DFT results

PBE0 gives Ti on Si's site next to interstitial H in β-Si3N4 in P63/m (remark: some electrons of Ti_Si–H_i(-3) may be the host's own) a pair binding energy ((Ti$_{Si}$-H$_{i}$)$^{3-}$ formed from Ti$_{Si}^{2-}$ + H$_{i}^{1-}$, > 0 is attractive) of -0.27 eV. DFT (r2SCAN) predicts that Ge$_{5}$Se$_{6}$ in No. 12 has an unscreened free-electron (Drude) plasma energy of 2.92 eV, a smallest principal value of unscreened ħω_p of 2.73 eV, a lowest plasmon energy of 18.30 eV, a solar absorptance at zero transmittance of 48 %, a visible light transmittance of a 10 nm film of 15 % and a width of the hyperbolic frequency range of 0.00 eV. r2SCAN shifted to the HSE06 gap predicts that Hg$_{2}$PdNpO$_{6}$ in No. 12 has a calculated onset–gap separation (E$_{onset}$ − E$_{gap}$) of 0.40 eV, an absorption threshold for vertical transitions at α = 10 μm⁻¹ of 3.34 eV, a direct-transition absorption coefficient α(589 nm) of 0.00 per μm and an ideal PCE at 0.5 μm absorber thickness (direct transitions only) of 7.2 %. DFT (PBEsol) predicts that Ba$_{2}$Pd$_{6}$CuP in No. 166 has a bulk elastic modulus of 100 GPa.